VC$_2$ (P6/mmm), using the VB$_2$ cell parameters / PBEsol / min. optical phonon freq. at Γ (imag. as negative): -457.6 1/cm
HfTaO$_4$ (I4$_1$md), using the HfVO$_4$ cell parameters / PET-OMat-S (machine-learned potential) / min. optical phonon freq. at Γ (imag. as negative): 27.04 1/cm
CuAl$_2$AsS$_2$ (I$\bar{4}$m2), using the CuAl$_2$AsSe$_2$ cell parameters / HSE06 / min. optical phonon freq. at Γ (imag. as negative): 66.45 1/cm
SrRuO$_3$ (P2$_1$/m) / LDA / min. optical phonon freq. at Γ (imag. as negative): 115.7 1/cm
Li3CoO4 (Cmmm) / r2SCAN (remark: not the ground state) / min. optical phonon freq. at Γ (imag. as negative): 190.8 1/cm
BeZnSnPbP$_4$ (I$\bar{4}$) / PET-OMat-S (machine-learned potential) / min. optical phonon freq. at Γ (imag. as negative): 77.51 1/cm
Cs2NaCdF6 (Fm-3m), +2.4% biaxial strain in the (001) plane / PBEsol / min. optical phonon freq. at Γ (imag. as negative): 60.00 1/cm
NbReMo$_2$Se$_8$ (Pmm2), +3% biaxial (010) strain at constant perpendicular cell length / r²SCAN+rVV10 / min. optical phonon freq. at Γ (imag. as negative): 22.11 1/cm
EuAgBi (P6$_3$mc) / SevenNet-0 (machine-learned potential) / min. optical phonon freq. at Γ (imag. as negative): 49.00 1/cm
InGaSSe$_2$ (Cc), under biaxial strain of -0.5% in the (010) plane / PBEsol / min. optical phonon freq. at Γ (imag. as negative): 46.42 1/cm
Al$_4$AuCu (I422) / PBEsol / min. optical phonon freq. at Γ (imag. as negative): 86.95 1/cm
AuAlS$_2$ (R$\bar{3}$m) / PBEsol / min. optical phonon freq. at Γ (imag. as negative): 86.97 1/cm / average high-frequency dielectric constant: 8.132 / long-wavelength refractive index n$_∞$ averaged over polarisation directions: 2.852
ZrNb2W3 (P4/mmm), on the lattice of MoNb2W3 / r2SCAN / min. optical phonon freq. at Γ (imag. as negative): 66.49 1/cm
V$_4$Ga$_2$CN (P$\bar{3}$m1) / PET-MAD-S 1.6 (machine-learned potential) / min. optical phonon freq. at Γ (imag. as negative): 100.0 1/cm
hexagonal ZrO (P$\bar{6}$2m), +0.8% [1$\bar{1}$00] uniaxial strain / HSE06 / min. optical phonon freq. at Γ (imag. as negative): 195.0 1/cm
NbIrSi (F$\bar{4}$3m) / PBEsol / min. optical phonon freq. at Γ (imag. as negative): 236.4 1/cm / birefringence (n$_e$ − n$_o$): 0.000
W$_3$Ta (Ama2) / EAM (force field) / min. optical phonon freq. at Γ (imag. as negative): 89.49 1/cm
Al$_3$AsSb$_2$ (I$\bar{4}$m2), -3% [001] uniaxial strain / PBEsol / min. optical phonon freq. at Γ (imag. as negative): 57.82 1/cm / average κ$_L$ at 300 K: 26.88 W/m·K / phonon thermal conductivity perpendicular to the c-axis at 300 K: 30.00 W/m·K / mean κ$_{lat}$ of the monoisotopic crystal at T = 300 K: 27.32 W/m·K
AlBiO3 (C2/m), +2% biaxial strain in the (001) plane / HSE06 / min. optical phonon freq. at Γ (imag. as negative): 66.51 1/cm
Ag$_2$CaSnS$_4$ (I$\bar{4}$2m) / r2SCAN / min. optical phonon freq. at Γ (imag. as negative): 33.60 1/cm
Pb$_4$SnS$_4$Se (R$\bar{3}$m), under biaxial strain of +1% in the (0001) plane / PBEsol / min. optical phonon freq. at Γ (imag. as negative): 20.86 1/cm
CsTiO$_6$I (P312), under biaxial strain of -3% in the (0001) plane / r2SCAN / min. optical phonon freq. at Γ (imag. as negative): 54.30 1/cm / average high-frequency dielectric constant: 3.283 / long-wavelength refractive index n$_∞$ averaged over polarisation directions: 1.812 / birefringence (n$_e$ − n$_o$): -0.306
hexagonal diamond Si / r2SCAN / min. optical phonon freq. at Γ (imag. as negative): 109.5 1/cm / average κ$_L$ at 300 K: 126.9 W/m·K / phonon thermal conductivity perpendicular to the c-axis at 300 K: 132.3 W/m·K / lattice thermal conductivity parallel to c (300 K): 116.1 W/m·K / mean κ$_{lat}$ of the monoisotopic crystal at T = 300 K: 134.8 W/m·K; vs expt.: Si (cubic, Fd-3m): thermal conductivity 1.56 W/(cm K); Si (diamond cubic, Fd-3m): thermal conductivity 150 W/(m K) (300 K); Si (diamond, Fd-3m): thermal conductivity 1.48 W/(cm K) (300 K)
Cs$_2$MoF$_5$ (P4/mmm), under biaxial strain of -0.75% in the (001) plane / HSE06 (remark: not the ground state) / min. optical phonon freq. at Γ (imag. as negative): 40.34 1/cm